First-principles data

- Hf$_{0.938}$Cr$_{0.062}$O$_2$ (P2$_1$/c, no. 14), randomly substituted solid solution: r2SCAN mixing energy 16.3 meV/atom, interaction parameter 0.836 eV per shared site, net spin moment 0.04 μB/atom, density 9.85 g/cm³, volume above Vegard's law 0.2 %
- Cu$_4$Y (I4/mmm, no. 139): r2SCAN absorption of a small sphere in water (400 to 700 nm) 26 μm²/μm³, absorption of a small sphere in water (700 to 1350 nm) 3.7 μm²/μm³